First-principles data

| crystal | space group | method | result |
|---|---|---|---|
| CaUPt₂Ge₂ | Pmn2₁ | DFT-r2SCAN | net magnetization 0.00 μ_B/atom |
| Na2SrUS4 | I-4m2 | DFT-r2SCAN | shortest U–S bond length 2.63 angstrom; shortest Na–S bond length 2.85 angstrom; shortest Sr–S bond length 2.88 angstrom |
| Bi₂Zn₃O₆ | I4̄3m | DFT-r2SCAN | formation energy from the elements -1.39 eV per atom |
| BaMg₃O₄ | Pmmn | DFT-r2SCAN | net magnetization 0.00 μ_B/atom |